r2SCAN+SOC run on triclinic C6H6AgClN4O4 (P-1, no. 2), electron carriers finished: thermoelectric power (TEP) at 300 K with doping of 1e+18 per cubic centimetre = -684 μV K⁻¹, thermoelectric power (TEP) at 300 K with doping of 1e+19 per cubic centimetre = -485 μV K⁻¹, thermoelectric power (TEP) at 300 K with doping of 1e+20 per cubic centimetre = -288 μV K⁻¹, thermoelectric power (TEP) at 300 K with doping of 1e+21 per cubic centimetre = -98 μV K⁻¹
r2SCAN+SOC run on Ba2Ca2Sb2O (I4/mmm), holes (remark: The undoped crystal's own electrons and holes change the coefficient by 10 μV/K or more up to 10¹⁸ per cm³ at 600 K and up to 10¹⁹ at 900 K, and the second set's often at heavier doping and lower temperature too. Those values hang on the gap, and on giving electrons and holes the same relaxation time. r2SCAN usually makes a gap too narrow. HSE06 gives these bands a gap of 0.72 eV) finished: thermoelectric power (TEP) at 300 K with doping of 1e+18 per cubic centimetre = 361 μV K⁻¹, thermoelectric power (TEP) at 300 K with doping of 1e+19 per cubic centimetre = 179 μV K⁻¹, thermoelectric power (TEP) at 300 K with doping of 1e+20 per cubic centimetre = 54 μV K⁻¹, thermoelectric power (TEP) at 300 K with doping of 1e+21 per cubic centimetre = 21 μV K⁻¹
HSE06+SOC run on orthorhombic Ba2Pb (Pnma, no. 62), electron carriers finished: thermoelectric power (TEP) at 300 K with doping of 1e+18 per cubic centimetre = -360 μV K⁻¹, thermoelectric power (TEP) at 300 K with doping of 1e+19 per cubic centimetre = -175 μV K⁻¹, thermoelectric power (TEP) at 300 K with doping of 1e+20 per cubic centimetre = -62 μV K⁻¹, thermoelectric power (TEP) at 300 K with doping of 1e+21 per cubic centimetre = -32 μV K⁻¹
r2SCAN+SOC run on monoclinic Na2Si2O5 (P21/c, no. 14), electron carriers finished: thermoelectric power (TEP) at 300 K with doping of 1e+18 per cubic centimetre = -403 μV K⁻¹, thermoelectric power (TEP) at 300 K with doping of 1e+19 per cubic centimetre = -212 μV K⁻¹, thermoelectric power (TEP) at 300 K with doping of 1e+20 per cubic centimetre = -71 μV K⁻¹
r2SCAN+SOC run on monoclinic B8O (Cm, no. 8), p-type transport finished: thermoelectric power (TEP) at 300 K with doping of 1e+18 per cubic centimetre = 424 μV K⁻¹, thermoelectric power (TEP) at 300 K with doping of 1e+19 per cubic centimetre = 232 μV K⁻¹, thermoelectric power (TEP) at 300 K with doping of 1e+20 per cubic centimetre = 82 μV K⁻¹, thermoelectric power (TEP) at 300 K with doping of 1e+21 per cubic centimetre = 80 μV K⁻¹
r2SCAN+SOC run on rhombohedral BaMg(SO4)2 (R-3, no. 148), electron carriers finished: thermoelectric power (TEP) at 300 K with doping of 1e+18 per cubic centimetre = -404 μV K⁻¹, thermoelectric power (TEP) at 300 K with doping of 1e+19 per cubic centimetre = -213 μV K⁻¹, thermoelectric power (TEP) at 300 K with doping of 1e+20 per cubic centimetre = -68 μV K⁻¹, thermoelectric power (TEP) at 300 K with doping of 1e+21 per cubic centimetre = -50 μV K⁻¹
r2SCAN+SOC run on orthorhombic TlHgCl3 (Pnma, no. 62), p-type transport finished: thermoelectric power (TEP) at 300 K with doping of 1e+18 per cubic centimetre = 622 μV K⁻¹, thermoelectric power (TEP) at 300 K with doping of 1e+19 per cubic centimetre = 424 μV K⁻¹, thermoelectric power (TEP) at 300 K with doping of 1e+20 per cubic centimetre = 228 μV K⁻¹, thermoelectric power (TEP) at 300 K with doping of 1e+21 per cubic centimetre = 74 μV K⁻¹
HSE06+SOC run on orthorhombic KGeON (Pca21, no. 29), electron carriers finished: thermoelectric power (TEP) at 300 K with doping of 1e+18 per cubic centimetre = -365 μV K⁻¹, thermoelectric power (TEP) at 300 K with doping of 1e+19 per cubic centimetre = -178 μV K⁻¹, thermoelectric power (TEP) at 300 K with doping of 1e+20 per cubic centimetre = -52 μV K⁻¹
r2SCAN+SOC run on hexagonal Mg8ZnN6 (P63/mcm, no. 193), electron carriers finished: thermoelectric power (TEP) at 300 K with doping of 1e+18 per cubic centimetre = -284 μV K⁻¹, thermoelectric power (TEP) at 300 K with doping of 1e+19 per cubic centimetre = -114 μV K⁻¹, thermoelectric power (TEP) at 300 K with doping of 1e+20 per cubic centimetre = -30 μV K⁻¹
r2SCAN+SOC run on MgZn2O3 (Immm), electrons finished: thermoelectric power (TEP) at 300 K with doping of 1e+18 per cubic centimetre = -324 μV K⁻¹, thermoelectric power (TEP) at 300 K with doping of 1e+19 per cubic centimetre = -144 μV K⁻¹, thermoelectric power (TEP) at 300 K with doping of 1e+20 per cubic centimetre = -38 μV K⁻¹
r2SCAN+SOC run on monoclinic C10H14CuIS2 (C2/m, no. 12), electron carriers finished: thermoelectric power (TEP) at 300 K with doping of 1e+18 per cubic centimetre = -658 μV K⁻¹, thermoelectric power (TEP) at 300 K with doping of 1e+19 per cubic centimetre = -460 μV K⁻¹, thermoelectric power (TEP) at 300 K with doping of 1e+20 per cubic centimetre = -264 μV K⁻¹, thermoelectric power (TEP) at 300 K with doping of 1e+21 per cubic centimetre = -81 μV K⁻¹
r2SCAN+SOC run on tetragonal NbAs (I41md, no. 109), electron carriers (remark: The undoped crystal's own electrons and holes change the coefficient by 10 μV/K or more up to 10²⁰ per cm³ at 300 K, up to 10²¹ at 600 K and up to 10²¹ at 900 K, and the second set's often at heavier doping and lower temperature too. Those values hang on the overlap, and on giving electrons and holes the same relaxation time. r2SCAN can close a real gap. HSE06 gives these bands no gap) finished: thermoelectric power (TEP) at 300 K with doping of 1e+18 per cubic centimetre = -16 μV K⁻¹, thermoelectric power (TEP) at 300 K with doping of 1e+19 per cubic centimetre = -26 μV K⁻¹, thermoelectric power (TEP) at 300 K with doping of 1e+20 per cubic centimetre = -86 μV K⁻¹, thermoelectric power (TEP) at 300 K with doping of 1e+21 per cubic centimetre = -52 μV K⁻¹
r2SCAN+SOC run on orthorhombic LiBaGe2 (Pnma, no. 62), p-type transport (remark: The undoped crystal's own electrons and holes change the coefficient by 10 μV/K or more up to 10²¹ per cm³ at 300 K, up to 10²¹ at 600 K and up to 10²¹ at 900 K, and the second set's often at heavier doping and lower temperature too. Those values hang on the overlap, and on giving electrons and holes the same relaxation time. r2SCAN can close a real gap. HSE06 gives these bands no gap) finished: thermoelectric power (TEP) at 300 K with doping of 1e+18 per cubic centimetre = 1 μV K⁻¹, thermoelectric power (TEP) at 300 K with doping of 1e+19 per cubic centimetre = 1 μV K⁻¹, thermoelectric power (TEP) at 300 K with doping of 1e+20 per cubic centimetre = 1 μV K⁻¹, thermoelectric power (TEP) at 300 K with doping of 1e+21 per cubic centimetre = 0 μV K⁻¹
r2SCAN+SOC run on RbCd(CO3)F (P-6m2), holes (remark: The holes are so heavy that they may hop rather than move in bands, which the calculation assumes) finished: thermoelectric power (TEP) at 300 K with doping of 1e+18 per cubic centimetre = 779 μV K⁻¹, thermoelectric power (TEP) at 300 K with doping of 1e+19 per cubic centimetre = 581 μV K⁻¹, thermoelectric power (TEP) at 300 K with doping of 1e+20 per cubic centimetre = 383 μV K⁻¹, thermoelectric power (TEP) at 300 K with doping of 1e+21 per cubic centimetre = 196 μV K⁻¹
r2SCAN+SOC run on monoclinic Sc4Se5S (C2/m, no. 12), electron carriers (remark: The undoped crystal's own electrons and holes change the coefficient by 10 μV/K or more up to 10²⁰ per cm³ at 300 K, up to 10²⁰ at 600 K and up to 10²⁰ at 900 K, and the second set's often at heavier doping and lower temperature too. Those values hang on the overlap, and on giving electrons and holes the same relaxation time. r2SCAN can close a real gap. HSE06 gives these bands a gap of 0.40 eV) finished: thermoelectric power (TEP) at 300 K with doping of 1e+18 per cubic centimetre = -32 μV K⁻¹, thermoelectric power (TEP) at 300 K with doping of 1e+19 per cubic centimetre = -40 μV K⁻¹, thermoelectric power (TEP) at 300 K with doping of 1e+20 per cubic centimetre = -69 μV K⁻¹, thermoelectric power (TEP) at 300 K with doping of 1e+21 per cubic centimetre = -12 μV K⁻¹
HSE06+SOC run on orthorhombic Ca3Ga4O9 (Cmm2, no. 35), p-type transport (remark: The holes are so heavy that they may hop rather than move in bands, which the calculation assumes) finished: thermoelectric power (TEP) at 300 K with doping of 1e+18 per cubic centimetre = 649 μV K⁻¹, thermoelectric power (TEP) at 300 K with doping of 1e+19 per cubic centimetre = 450 μV K⁻¹, thermoelectric power (TEP) at 300 K with doping of 1e+20 per cubic centimetre = 252 μV K⁻¹, thermoelectric power (TEP) at 300 K with doping of 1e+21 per cubic centimetre = 50 μV K⁻¹
HSE06+SOC run on orthorhombic CuPtGaO4 (Imma, no. 74), electron carriers finished: thermoelectric power (TEP) at 300 K with doping of 1e+18 per cubic centimetre = -424 μV K⁻¹, thermoelectric power (TEP) at 300 K with doping of 1e+19 per cubic centimetre = -232 μV K⁻¹, thermoelectric power (TEP) at 300 K with doping of 1e+20 per cubic centimetre = -81 μV K⁻¹, thermoelectric power (TEP) at 300 K with doping of 1e+21 per cubic centimetre = -60 μV K⁻¹
r2SCAN+SOC run on NO3Br (P212121), holes finished: thermoelectric power (TEP) at 300 K with doping of 1e+18 per cubic centimetre = 584 μV K⁻¹, thermoelectric power (TEP) at 300 K with doping of 1e+19 per cubic centimetre = 387 μV K⁻¹, thermoelectric power (TEP) at 300 K with doping of 1e+20 per cubic centimetre = 200 μV K⁻¹, thermoelectric power (TEP) at 300 K with doping of 1e+21 per cubic centimetre = 73 μV K⁻¹
r2SCAN+SOC run on Ba2Sn (Pnma), electrons (remark: The undoped crystal's own electrons and holes change the coefficient by 10 μV/K or more up to 10¹⁹ per cm³ at 600 K and up to 10¹⁹ at 900 K, and the second set's often at heavier doping and lower temperature too. Those values hang on the gap, and on giving electrons and holes the same relaxation time. r2SCAN usually makes a gap too narrow. HSE06 gives these bands a gap of 0.38 eV) finished: thermoelectric power (TEP) at 300 K with doping of 1e+18 per cubic centimetre = -342 μV K⁻¹, thermoelectric power (TEP) at 300 K with doping of 1e+19 per cubic centimetre = -165 μV K⁻¹, thermoelectric power (TEP) at 300 K with doping of 1e+20 per cubic centimetre = -55 μV K⁻¹
r2SCAN+SOC run on triclinic Bi4V2O11 (P-1, no. 2), electron carriers finished: thermoelectric power (TEP) at 300 K with doping of 1e+18 per cubic centimetre = -564 μV K⁻¹, thermoelectric power (TEP) at 300 K with doping of 1e+19 per cubic centimetre = -369 μV K⁻¹, thermoelectric power (TEP) at 300 K with doping of 1e+20 per cubic centimetre = -200 μV K⁻¹, thermoelectric power (TEP) at 300 K with doping of 1e+21 per cubic centimetre = -66 μV K⁻¹
HSE06+SOC run on tetragonal ZnBe3O4 (I-42m, no. 121), p-type transport finished: thermoelectric power (TEP) at 300 K with doping of 1e+18 per cubic centimetre = 656 μV K⁻¹, thermoelectric power (TEP) at 300 K with doping of 1e+19 per cubic centimetre = 459 μV K⁻¹, thermoelectric power (TEP) at 300 K with doping of 1e+20 per cubic centimetre = 265 μV K⁻¹, thermoelectric power (TEP) at 300 K with doping of 1e+21 per cubic centimetre = 106 μV K⁻¹
r2SCAN+SOC run on orthorhombic Ag2HgSnSe2S2 (Fmm2, no. 42), p-type transport (remark: The undoped crystal's own electrons and holes change the coefficient by 10 μV/K or more up to 10¹⁹ per cm³ at 300 K, up to 10²⁰ at 600 K and up to 10²⁰ at 900 K, and the second set's often at heavier doping and lower temperature too. Those values, of which some even have their sign reversed, hang on the gap, and on giving electrons and holes the same relaxation time. r2SCAN usually makes a gap too narrow. HSE06 gives these bands a gap of 0.59 eV) finished: thermoelectric power (TEP) at 300 K with doping of 1e+18 per cubic centimetre = 6 μV K⁻¹, thermoelectric power (TEP) at 300 K with doping of 1e+19 per cubic centimetre = 247 μV K⁻¹, thermoelectric power (TEP) at 300 K with doping of 1e+20 per cubic centimetre = 134 μV K⁻¹, thermoelectric power (TEP) at 300 K with doping of 1e+21 per cubic centimetre = 80 μV K⁻¹
r2SCAN+SOC run on La2Cu2O2TeSe (P4mm), electrons finished: thermoelectric power (TEP) at 300 K with doping of 1e+18 per cubic centimetre = -452 μV K⁻¹, thermoelectric power (TEP) at 300 K with doping of 1e+19 per cubic centimetre = -259 μV K⁻¹, thermoelectric power (TEP) at 300 K with doping of 1e+20 per cubic centimetre = -98 μV K⁻¹, thermoelectric power (TEP) at 300 K with doping of 1e+21 per cubic centimetre = -45 μV K⁻¹
HSE06+SOC run on CaRu2P2 (I4/mmm), holes finished: thermoelectric power (TEP) at 300 K with doping of 1e+18 per cubic centimetre = -1 μV K⁻¹, thermoelectric power (TEP) at 300 K with doping of 1e+19 per cubic centimetre = -1 μV K⁻¹, thermoelectric power (TEP) at 300 K with doping of 1e+20 per cubic centimetre = -1 μV K⁻¹, thermoelectric power (TEP) at 300 K with doping of 1e+21 per cubic centimetre = -1 μV K⁻¹
HSE06+SOC run on rhombohedral TlLuTe2 (R-3m, no. 166), p-type transport finished: thermoelectric power (TEP) at 300 K with doping of 1e+18 per cubic centimetre = 276 μV K⁻¹, thermoelectric power (TEP) at 300 K with doping of 1e+19 per cubic centimetre = 109 μV K⁻¹, thermoelectric power (TEP) at 300 K with doping of 1e+20 per cubic centimetre = 31 μV K⁻¹
HSE06+SOC run on tetragonal Cu2BeSnTe4 (I-4, no. 82), p-type transport finished: thermoelectric power (TEP) at 300 K with doping of 1e+18 per cubic centimetre = 397 μV K⁻¹, thermoelectric power (TEP) at 300 K with doping of 1e+19 per cubic centimetre = 224 μV K⁻¹, thermoelectric power (TEP) at 300 K with doping of 1e+20 per cubic centimetre = 88 μV K⁻¹, thermoelectric power (TEP) at 300 K with doping of 1e+21 per cubic centimetre = 30 μV K⁻¹
r2SCAN+SOC run on ZnAu2O4 (I41/a), electrons (remark: The undoped crystal's own electrons and holes change the coefficient by 10 μV/K or more up to 10¹⁸ per cm³ at 900 K, and the second set's often at heavier doping and lower temperature too. Those values hang on the gap, and on giving electrons and holes the same relaxation time. r2SCAN usually makes a gap too narrow. HSE06 gives these bands a gap of 2.74 eV) finished: thermoelectric power (TEP) at 300 K with doping of 1e+18 per cubic centimetre = -710 μV K⁻¹, thermoelectric power (TEP) at 300 K with doping of 1e+19 per cubic centimetre = -512 μV K⁻¹, thermoelectric power (TEP) at 300 K with doping of 1e+20 per cubic centimetre = -316 μV K⁻¹, thermoelectric power (TEP) at 300 K with doping of 1e+21 per cubic centimetre = -138 μV K⁻¹
r2SCAN+SOC run on HfZrO4 (P21, no. 4), p-type transport finished: thermoelectric power (TEP) at 300 K with doping of 1e+18 per cubic centimetre = 631 μV K⁻¹, thermoelectric power (TEP) at 300 K with doping of 1e+19 per cubic centimetre = 434 μV K⁻¹, thermoelectric power (TEP) at 300 K with doping of 1e+20 per cubic centimetre = 247 μV K⁻¹, thermoelectric power (TEP) at 300 K with doping of 1e+21 per cubic centimetre = 118 μV K⁻¹
r2SCAN+SOC run on cubic Ba4O3 (P-43m, no. 215), electron carriers (remark: The undoped crystal's own electrons and holes change the coefficient by 10 μV/K or more up to 10¹⁸ per cm³ at 300 K, up to 10¹⁹ at 600 K and up to 10²⁰ at 900 K, and the second set's often at heavier doping and lower temperature too. Those values hang on the gap, and on giving electrons and holes the same relaxation time. r2SCAN usually makes a gap too narrow. HSE06 gives these bands a gap of 0.46 eV) finished: thermoelectric power (TEP) at 300 K with doping of 1e+18 per cubic centimetre = -561 μV K⁻¹, thermoelectric power (TEP) at 300 K with doping of 1e+19 per cubic centimetre = -374 μV K⁻¹, thermoelectric power (TEP) at 300 K with doping of 1e+20 per cubic centimetre = -182 μV K⁻¹, thermoelectric power (TEP) at 300 K with doping of 1e+21 per cubic centimetre = -42 μV K⁻¹
HSE06+SOC run on KBiS2 (R-3m), holes finished: thermoelectric power (TEP) at 300 K with doping of 1e+18 per cubic centimetre = 789 μV K⁻¹, thermoelectric power (TEP) at 300 K with doping of 1e+19 per cubic centimetre = 591 μV K⁻¹, thermoelectric power (TEP) at 300 K with doping of 1e+20 per cubic centimetre = 392 μV K⁻¹, thermoelectric power (TEP) at 300 K with doping of 1e+21 per cubic centimetre = 196 μV K⁻¹
r2SCAN+SOC run on triclinic Li3AlMo2O6(AsO4)2 (P-1, no. 2), electron carriers finished: thermoelectric power (TEP) at 300 K with doping of 1e+18 per cubic centimetre = -698 μV K⁻¹, thermoelectric power (TEP) at 300 K with doping of 1e+19 per cubic centimetre = -499 μV K⁻¹, thermoelectric power (TEP) at 300 K with doping of 1e+20 per cubic centimetre = -304 μV K⁻¹, thermoelectric power (TEP) at 300 K with doping of 1e+21 per cubic centimetre = -126 μV K⁻¹
HSE06+SOC run on η-Ta2N3 (Pnma), holes finished: thermoelectric power (TEP) at 300 K with doping of 1e+18 per cubic centimetre = 6 μV K⁻¹, thermoelectric power (TEP) at 300 K with doping of 1e+19 per cubic centimetre = 6 μV K⁻¹, thermoelectric power (TEP) at 300 K with doping of 1e+20 per cubic centimetre = 6 μV K⁻¹, thermoelectric power (TEP) at 300 K with doping of 1e+21 per cubic centimetre = 4 μV K⁻¹